Computed values

rev-vdW-DF2 predicts that TiNbAu (space group P4/nmm) has a V/N of 17.1 A^3/atom.